Computed values

Cd1 Mg4 S5 (I-4m2)
functional: r2SCAN
average on-site IFC (Mg): 112 N/m
average on-site IFC (Cd): 100 N/m
average on-site IFC (S): 126 N/m

Al1 O8 Sc3 Zn2 (R-3m), on the lattice of Zn2Ga3AlO8
functional: LDA
electron band mass: 0.51 m_0

Pd6Ge2Sb (P-62m)
functional: r2SCAN
interband ε_2 at 3 eV: 11
interband ε_2 at 5 eV: 7.1

As2Se2S (C2/m), Se on S's site
functional: DD-RSH-CAM
transition level ε(-2/0) measured from the VBM: 0.84 eV
transition level ε(-2/0) measured down from the CBM: 0.19 eV

Ge2 Ho1 Ru2 (I4/mmm)
functional: r2SCAN
average interband contribution to Im(ε) in the 800–2500 nm range: 22

As2 In1 O8 Tl3 (C2/m)
functional: r²SCAN+SOC
valence-band spin splitting: 0.00 meV
spin-splitting coefficient α_VB: 0.00 eV Å
spin-orbit-induced spin splitting in the conduction band: 0.00 meV
conduction-band spin-splitting coefficient α: 0.00 eV Å

Ag1 Ba1 Bi1 Sr1 (F-43m)
functional: PBEsol
Voigt–Reuss–Hill shear modulus: 19.35 GPa
E_Hill: 48.64 GPa
elastic stiffness constant C11: 62.16 GPa
elastic stiffness constant C12: 18.94 GPa
elastic stiffness constant C44: 17.97 GPa
Hill-averaged Poisson ratio: 0.257

Na1 O6 Sb1 W1 (Imma)
functional: r²SCAN shifted to the HSE06 gap
long-wavelength index of refraction: 1.95
high-frequency dielectric constant ε_∞: 3.80
refractive index at a wavelength of 589 nm: 2.02
long-wavelength birefringence: 0.096
double refraction for 589 nm light: 0.118
V_d: 20

In1 Mn1 S4 Sc1 (Imma)
functional: r2SCAN
V_zz(Mn): 1.53 ×10²¹ V/m²
Mn quadrupolar asymmetry parameter η_Q: 0.24
absolute value of the nuclear quadrupole coupling constant of manganese: 12.2 MHz
highest Mn NQR frequency: 3.62 MHz
V_zz(Sc): -0.58 ×10²¹ V/m²
Sc quadrupolar asymmetry parameter η_Q: 0.53

Bi2 F1 In1 O4 (C2/m), +1.6% biaxial strain in the (001) plane
functional: PBEsol
calculated direct band gap: 2.211 eV

Al1 Ni2 Ta1 (P4/mmm)
functional: PBEsol
electronic density of states near the Fermi level (within about 0.2 eV): 0.658 states/eV per atom
mean Fermi velocity ⟨v_F⟩: 4.657 10⁵ m/s
Voigt–Reuss–Hill shear modulus: 84.34 GPa
E_Hill: 221.8 GPa
elastic stiffness constant C11: 266.9 GPa
elastic stiffness constant C12: 167.0 GPa

Fe1 Ta1 Y1 (P4/nmm)
functional: r2SCAN
V_zz(Y): 2.66 ×10²¹ V/m²
Y quadrupolar asymmetry parameter η_Q: 0.00
V_zz(Ta): 22.6 ×10²¹ V/m²
Ta quadrupolar asymmetry parameter η_Q: 0.00
absolute value of the nuclear quadrupole coupling constant of tantalum: 1732 MHz
highest Ta NQR frequency: 371 MHz